First-principles data

Hf2Rh4Si4Zr (Immm, #71) / r2SCAN meta-GGA / closest Rh–Si contact distance: 2.36 Å / closest Hf–Si contact distance: 2.80 Å / closest Zr–Si contact distance: 2.84 Å
AuGe3Ir4La2 (P-4m2, #115) / r2SCAN meta-GGA / reflectivity for light of wavelength 450 nm: 52 % / reflectivity for light of wavelength 550 nm: 48 % / reflectivity for light of wavelength 633 nm: 53 % / reflectivity for light of wavelength 650 nm: 54 %
monoclinic HfO2, H interstitial (H_i), at the allowed chemical potentials that minimize its formation energy / r2SCAN with HSE06 band edges / formation energy (charge +1, Fermi level at VBM): -1.74 eV / formation energy (charge -1, Fermi level at VBM): 6.03 eV
Tl2BaWF8 (P-1) / r2SCAN+U / total magnetic moment per atom: 0.00 Bohr magnetons per atom
Ca2MgF6 (P42/mnm), at 300 K / r2SCAN meta-GGA / lattice thermal conductivity κL of an individual 100 nm crystallite along the a axis: 4.3 W m-1 K-1 / lattice thermal conductivity along the b axis within a single 100 nm grain: 4.3 W m-1 K-1 / κL along c in a single 100 nm grain: 4.5 W m-1 K-1
AgAlSc3 (Cmcm, #63) / r2SCAN meta-GGA / density ρ: 4.27 g/cm³
Ag3CuO6Rh2 (C2/m, #12) / r2SCAN meta-GGA / total magnetic moment per atom: 0.00 Bohr magnetons per atom
Cr2N (I41/amd, #141) / r2SCAN meta-GGA / volume-normalised absorption cross-section of a small spherical particle in water over 400–700 nm: 15 μm²/μm³ / volume-normalised absorption cross-section of a small spherical particle in water over 700–1350 nm: 5.3 μm²/μm³
Ca11GaP9 (Iba2, #45) / r2SCAN meta-GGA / a-axis hole mass mh,a: 0.33 m_0 / mh* (∥ c): 0.54 m_0 / m*h,b: 1.2 m_0
B2Ba3PtRh6 (R-3m, #166) / r2SCAN meta-GGA / reflectivity for light of wavelength 450 nm: 43 % / reflectivity for light of wavelength 550 nm: 47 % / reflectivity for light of wavelength 633 nm: 51 % / reflectivity for light of wavelength 650 nm: 52 %
Mg2.833Sn0.167N2 (Ia-3), random alloy / r2SCAN meta-GGA (remark: The cell didn't keep the structure that is given, since the atoms of one kind of site moved 0.27 Å together, so its values are those of a distorted form) / E_form: -0.80 eV atom⁻¹
AlCoRh2 (P4/mmm, #123) / r2SCAN meta-GGA / on-site magnetic moment m_Rh: 0.50 μB / on-site magnetic moment m_Co: 2.31 μB
GeNi2Pd (P4/mmm, #123) / r2SCAN meta-GGA / closest Ni–Ge contact distance: 2.59 Å / closest Ni–Pd contact distance: 2.59 Å
FeNiRb2Se4 (Fddd, #70) / r2SCAN+rVV10 / energy above the convex hull: 43 meV/atom / crystal binding energy relative to isolated atoms: 3.60 eV atom⁻¹ / density ρ: 4.42 g/cm³
S6Sc5Se2 (P4332, #212) / r2SCAN+rVV10 / density ρ: 3.37 g/cm³ / signed distance to the hull of all other phases (positive above): 93 meV/atom / crystal binding energy relative to isolated atoms: 5.45 eV atom⁻¹ / DOS at EF: 0.49 per eV per atom
Zr2AlSb3 (P-4m2) / r2SCAN meta-GGA / density of states at the Fermi level: 0.33 per eV per atom
Mo2NbPt (P42/mmc, #131), neutral missing Nb atom (V_Nb), vs. pure elements, 32 atoms/cell / r2SCAN meta-GGA / E_form: 2.11 eV
CaH8MgZn2 (P-3, #147) / r2SCAN meta-GGA / energy above the convex hull: 53 meV/atom / crystal binding energy relative to isolated atoms: 2.32 eV atom⁻¹ / density ρ: 2.53 g/cm³
Sr2Co(CO3)F5 (P21/c) / r2SCAN+U / occupation n_3d per Co atom: 7.0 / normalized first moment of the occupied Co 3d projected density of states about the VBM: -2.27 eV / occupation n_2p per C atom: 1.4 / normalized first moment of the occupied C 2p projected density of states about the VBM: -5.62 eV / occupation n_2p per O atom: 4.8 / normalized first moment of the occupied O 2p projected density of states about the VBM: -2.80 eV
BiIrO4 (C2/c, #15) / r2SCAN meta-GGA / Vzz at the Bi nucleus: -42.8 ×10²¹ V/m² / η of the EFG at Bi: 0.43 / magnitude of the Bi quadrupole coupling constant: 437 MHz / highest NQR transition frequency for Bi: 71.7 MHz
B2CaRh3 (P6/mmm, #191) / r2SCAN meta-GGA / √⟨u²⟩ per Cartesian component for Ca at 298 K: 0.093 Å / √⟨u²⟩ per Cartesian component for Rh at 298 K: 0.060 Å / √⟨u²⟩ per Cartesian component for B at 298 K: 0.073 Å
LiCa2Mn2Si5O14(OH) (P-1) / r2SCAN+U / ratio of bulk modulus to shear modulus: 1.88 / longitudinal elastic wave velocity (vl): 7.30 km s⁻¹ / sound velocity vT (shear mode): 4.07 km s⁻¹ / average acoustic velocity: 4.54 km s⁻¹ / Debye temp.: 600 K / minimal lattice thermal conductivity (k_min): 1.7 W m-1 K-1
Sr0.25Ca0.75SiO3 (P-1, #2), randomly substituted solid solution / r2SCAN meta-GGA / E_form: -3.26 eV atom⁻¹
Ba2CuGe3Pd4 (P-4m2, #115) / r2SCAN meta-GGA / real part of the relative permittivity at 633 nm: -5.2 / absorptive part ε2 of the complex permittivity for 633 nm light: 11
rhombohedral Ge4As2Te7(0001)/orthorhombic perovskite YScO3(110) junction / r2SCAN+rVV10 / W_sep: 0.38 J/m2 / minimum atom–atom distance between film and substrate: 2.90 Å
YMgNiCu (F-43m) / r2SCAN meta-GGA / E_form: -0.17 eV atom⁻¹
magnetite (Fe3O4) (Fd-3m) / PBE+U / Fe spin moment: 3.87 μB [expt.: ordered moment 3.6 μB (single crystal, for Fe, 298 K, B (octahedral) site, possibly 1.2% Ti, room temperature uncertain)]
non-crystalline Ge0.2Si0.16Sb0.07Se0.57 / r2SCAN+rVV10 (remark: a learned potential made the glass; this method failed its lab check; its conductivities tend to be low) / vibrational thermal conductivity at 100 K in the Allen–Feldman model: 0.142 W m-1 K-1 / vibrational thermal conductivity at 150 K in the Allen–Feldman model: 0.151 W m-1 K-1 / vibrational thermal conductivity at 200 K in the Allen–Feldman model: 0.156 W m-1 K-1 / vibrational thermal conductivity at 250 K in the Allen–Feldman model: 0.159 W m-1 K-1 / vibrational thermal conductivity at 400 K in the Allen–Feldman model: 0.162 W m-1 K-1 / vibrational thermal conductivity at 500 K in the Allen–Feldman model: 0.162 W m-1 K-1
D1a Ni4W, at 600 kelvin / r2SCAN meta-GGA / median mean free path of heat-carrying phonons: 8.0 nm / v_median of heat-carrying phonons: 2.7 km s⁻¹ / median phonon scattering time for heat-carrying modes: 3.2 ps
AgCa2P2Pd (P-6m2, #187) / DFT (PBEsol) / lowest Γ-point phonon frequency excluding acoustic modes (imaginary reported as negative): 75.24 1/cm / phonon contribution to the basal-plane electrical resistivity at room temperature: 11.48 uOhm cm / electron-phonon coupling constant λ: 0.254 / electron mean free path at room temperature: 13.55 nm
Cu2GaPd4Y (R-3m, #166) / r2SCAN meta-GGA / calculated VBM–CBM gap: 0.00 eV
O4RuSr (I41/a, #88) / GW (G₀W₀@r2SCAN) / calculated Eg (direct): 2.41 eV / spectral weight of the quasiparticle peak at the VBM: 0.72 / Z(CBM): 0.72